Calculated properties

Crystal	Symmetry	Functional	Result
CaCO3	P21	r2SCAN+SOC	valence-band spin splitting 0.00 meV; conduction-band spin splitting Δc 1 meV
Tl2WO4 (thallium(I) tungstate)	P-3m1	r2SCAN+SOC	valence-band spin splitting 0.00 meV; coefficient α of the SOC-induced valence-band spin splitting 0.00 eV Å; conduction-band spin splitting Δc 0.00 meV; spin-splitting parameter α of the conduction band 0.00 eV Å
NaHS4	P-1	r2SCAN+SOC	valence-band spin splitting 0.00 meV; coefficient α of the SOC-induced valence-band spin splitting 0.00 eV Å; conduction-band spin splitting Δc 0.00 meV; spin-splitting parameter α of the conduction band 0.00 eV Å
KSr2NbO5	Immm	r2SCAN+SOC	valence-band spin splitting 0.00 meV; coefficient α of the SOC-induced valence-band spin splitting 0.00 eV Å; conduction-band spin splitting Δc 0.00 meV; spin-splitting parameter α of the conduction band 0.00 eV Å
C8H16Cl2O2Pt	C2/c	r2SCAN+SOC	valence-band spin splitting 0.00 meV; coefficient α of the SOC-induced valence-band spin splitting 0.00 eV Å; conduction-band spin splitting Δc 0.00 meV; spin-splitting parameter α of the conduction band 0.00 eV Å
CaBi2(O2)(PO4)2	Fdd2	r2SCAN+SOC	valence-band spin splitting 14 meV; coefficient α of the SOC-induced valence-band spin splitting 0.36 eV Å; conduction-band spin splitting Δc 170 meV; spin-splitting parameter α of the conduction band 1.2 eV Å
SrCuN	Pnma	r2SCAN+SOC	valence-band spin splitting 0.00 meV; coefficient α of the SOC-induced valence-band spin splitting 0.00 eV Å; conduction-band spin splitting Δc 0.00 meV; spin-splitting parameter α of the conduction band 0.00 eV Å
ordered BaTe0.75S0.25	Pmmm	r2SCAN+SOC	valence-band spin splitting 0.00 meV; coefficient α of the SOC-induced valence-band spin splitting 0.00 eV Å; conduction-band spin splitting Δc 0.00 meV; spin-splitting parameter α of the conduction band 0.00 eV Å
CuIn4AlSe8	P-42m	r2SCAN+SOC	valence-band spin splitting 0.00 meV; conduction-band spin splitting Δc 0.00 meV; spin-splitting parameter α of the conduction band 0.10 eV Å
Sr3W2O9	C2/c	r2SCAN+SOC	valence-band spin splitting 0.00 meV; coefficient α of the SOC-induced valence-band spin splitting 0.00 eV Å; conduction-band spin splitting Δc 0.00 meV; spin-splitting parameter α of the conduction band 0.00 eV Å
Na4GeO4 (sodium orthogermanate)	P-1	r2SCAN+SOC	valence-band spin splitting 0.00 meV; coefficient α of the SOC-induced valence-band spin splitting 0.00 eV Å; conduction-band spin splitting Δc 0.00 meV; spin-splitting parameter α of the conduction band 0.00 eV Å
Pb2Bi2Se2S3	P-3m1	r2SCAN+SOC	valence-band spin splitting 0.00 meV; coefficient α of the SOC-induced valence-band spin splitting 0.00 eV Å; conduction-band spin splitting Δc 0.00 meV; spin-splitting parameter α of the conduction band 0.00 eV Å
Na3As-type lithium phosphide	-	r2SCAN+SOC	valence-band spin splitting 0.00 meV; coefficient α of the SOC-induced valence-band spin splitting 0.00 eV Å; conduction-band spin splitting Δc 0.00 meV; spin-splitting parameter α of the conduction band 0.00 eV Å
Ga2HfBr6	P-31m	r2SCAN+SOC	valence-band spin splitting 0.00 meV; coefficient α of the SOC-induced valence-band spin splitting 0.00 eV Å; conduction-band spin splitting Δc 0.00 meV; spin-splitting parameter α of the conduction band 0.00 eV Å
Sr2Sn3O8	P6_3mc	r2SCAN+SOC	valence-band spin splitting 2 meV; conduction-band spin splitting Δc 0.00 meV
RbCrUO6(OH)·H2O	P2_1/c	r2SCAN+SOC	valence-band spin splitting 0.00 meV; coefficient α of the SOC-induced valence-band spin splitting 0.00 eV Å; conduction-band spin splitting Δc 0.00 meV; spin-splitting parameter α of the conduction band 0.00 eV Å
Li2ZnCl4	Fd-3m	r2SCAN+SOC	valence-band spin splitting 0.00 meV; coefficient α of the SOC-induced valence-band spin splitting 0.00 eV Å; conduction-band spin splitting Δc 0.00 meV; spin-splitting parameter α of the conduction band 0.00 eV Å
BeCdSi2P4	I-4	r2SCAN+SOC	valence-band spin splitting 0.00 meV; conduction-band spin splitting Δc 7 meV
ordered Rb1.5Na0.5ThS3	C2/m	r2SCAN+SOC	valence-band spin splitting 0.00 meV; coefficient α of the SOC-induced valence-band spin splitting 0.00 eV Å; conduction-band spin splitting Δc 0.00 meV; spin-splitting parameter α of the conduction band 0.00 eV Å
ThS2Br2	C2/m	r2SCAN+SOC	valence-band spin splitting 0.00 meV; coefficient α of the SOC-induced valence-band spin splitting 0.00 eV Å; conduction-band spin splitting Δc 0.00 meV; spin-splitting parameter α of the conduction band 0.00 eV Å
Ag2AuAlF6	C2/m	r2SCAN+SOC	valence-band spin splitting 0.00 meV; coefficient α of the SOC-induced valence-band spin splitting 0.00 eV Å; conduction-band spin splitting Δc 0.00 meV; spin-splitting parameter α of the conduction band 0.00 eV Å
ordered Rb0.5K0.5HBr2	I422	r2SCAN+SOC	valence-band spin splitting 0.00 meV; conduction-band spin splitting Δc 0.00 meV
ScInCl6	C2	r2SCAN+SOC	valence-band spin splitting 2 meV; conduction-band spin splitting Δc 0.00 meV
Li6Y(BO3)3 (lithium yttrium orthoborate)	P2_1/c	r2SCAN+SOC	valence-band spin splitting 0.00 meV; coefficient α of the SOC-induced valence-band spin splitting 0.00 eV Å; conduction-band spin splitting Δc 0.00 meV; spin-splitting parameter α of the conduction band 0.00 eV Å